Calculated properties

Calculations on Cs4CdBi2Cl12 [R-3m] with r2SCAN yield a conventional cell volume (hexagonal axes) of 1884 Å³ and a number of atoms in the cell of 57.